[r2SCAN with spin–orbit coupling] AgBeCsF4 (space group P21/m, monoclinic): r2SCAN gap with SOC = 3.11 eV
[r2SCAN+U] H2Mn3O16P4Pb2 (space group P21/c, monoclinic): C11 = 73.2 GPa, C12 = 40.7 GPa, C13 = 44.4 GPa, C22 = 80.7 GPa, C23 = 59.7 GPa, C33 = 138 GPa
[DFT-r2SCAN] Cu5Pd2Pt (space group I4/mmm, tetragonal): average interband contribution to Im(ε) in the 800–2500 nm range = 47
[r2SCAN+rVV10] C16H21N3 (space group Cc, monoclinic): volume = 8.7 A^3/atom
[r2SCAN+SOC] Al2Ba2CaPt7 (space group C2/m, monoclinic), Cd replacing Al, 1 in 6 (remark: doubtful: it includes the strain energy of another functional's geometry): ΔE_sub = 2.19 eV
[DFT-r2SCAN] VB on GaN(10-10): interface energy per unit area = 2.18 J m-2
[DFT-r2SCAN] O6PuRb2U (space group Fm-3m, cubic): E above hull = 50 meV per atom, E_coh per atom = 5.74 eV/atom, D_calc = 7.64 g/cm³, DFT+SOC formation energy = -3.054 eV/atom
[DFT-r2SCAN] Y2Au3Ga4Al (space group P-4m2): bare plasma frequency ω_pl = 4.93 eV, root-mean-square Fermi velocity = 7.22 ×10⁵ m/s, figure of merit ρ_0λ = 15.7 ×10⁻¹⁶ Ω m², ω_p,min = 4.05 eV, max. plasma freq. = 5.32 eV, ρλ product along the best axis = 14.1 ×10⁻¹⁶ Ω m²